Computed values

Q: What does MACE-MPA-0 (machine-learned potential) give for orthorhombic NiSi₂P₃ in Imm2, #44 (+2% [100] uniaxial strain)?
A: The lowest optical phonon frequency at Γ (imaginary shown as negative) is 98.43 cm⁻¹.

Task: estimate the DFT (r2SCAN) result for sternbergite (AgFe₂S₃) in Cmce, #64 (absolute temperature 300 K).
Answer: median phonon group velocity (heat-carrying modes, κ_max direction) 1.8 km/s and median phonon lifetime (heat-carrying modes, κ_max direction) 22 ps

Q: What does DFT (r2SCAN) give for trigonal Sc₃P₂Se in P-3m1, #164?
A: The scandium 3d density of states at the Fermi energy per eV per scandium atom is 0.41, the phosphorus 3p density of states at the Fermi energy per eV per phosphorus atom is 0.041 and the selenium 4p density of states at the Fermi energy per eV per selenium atom is 0.046.

Q: What does DFT (r2SCAN) give for Cs2NaVH6 in P-3m1?
A: The EFG V_zz (Cs) is 7.22 ×10²¹ V/m², the η of the EFG at Cs is 0.22, the magnitude of C_Q(Cs) is 0.599 MHz, the highest Cs NQR frequency is 0.128 MHz, the EFG V_zz (Na) is -2.21 ×10²¹ V/m² and the η of the EFG at Na is 0.03.

Task: estimate the optPBE-vdW result for trigonal Cs₂La₂TeSe₃ in P3m1, #156.
Answer: theoretical minimum direct band gap 2.132 eV

Q: What does r2SCAN with HSE06 band edges give for interstitial H in Sr3BN3 in P4/mmm?
A: The donor level (0/+) below E_c is 0.01 eV.

Task: estimate the DFT (r2SCAN) result for monoclinic Pt-Cu-Zn compound PtCuZn₄ in C2/m, #12.
Answer: modulus of elasticity in shear 39.6 GPa, Young's modulus 108 GPa, Poisson's ratio ν 0.37, mass per unit volume 10.6 g/cm^3, modulus of hydrostatic compression 138 GPa and universal anisotropy index (5G_V/G_R + K_V/K_R − 6) 2.4

Task: estimate the DFT (r2SCAN) result for orthorhombic scandium platinum gallium silicide ScPtGaSi in Cmc2₁, #36.
Answer: unscreened plasma energy of the conduction electrons 3.76 eV, minimum principal-axis bare plasma energy ħω_p,min 3.67 eV, lowest plasmon energy 17.16 eV, total solar absorptance of an opaque surface 47 %, luminous transmittance T_lum for a 10 nm thin film 21 % and energy width ΔE of the hyperbolic window 0.00 eV

Q: What does DFT (r2SCAN) give for orthorhombic CaFeOSe in Cmc2₁, #36?
A: The energy separation to the next valence band of the same spin is 0.77 eV.

Task: estimate the DFT (LDA) result for a neutral interstitial lithium atom in trigonal rubidium sodium iridium fluoride RbNaIrF₆ in P312, #149 (periodic cell with 27 atoms).
Answer: M_tot per cell 2 μB and maximum local spin moment 0.462 μB

Q: What does DFT (r2SCAN) give for rhombohedral sodium barium tantalum oxide NaBa₃TaO₆ in R-3c, #167?
A: The high-frequency dielectric constant is 3.87, the ε_ionic is 16.0, the index of refraction is 1.97, the optical anisotropy Δn is 0.055, the below-gap reflectance is 0.106 and the optical polarizability is 21.3 Å³ per formula unit.

Task: estimate the DFT (r2SCAN) result for rhombohedral nickel iridium boride NiIr₃B₃ in R-3, #148.
Answer: magnitude of C_Q(B) 0.682 MHz and highest B NQR frequency 0.351 MHz